Simulation summary

formula	space group	system	functional	binding energy from the valence band top [eV]
Al₇BN₈	Cm, #8	Al 2p3/2 XPS peak	HSE06 hybrid DFT	70.83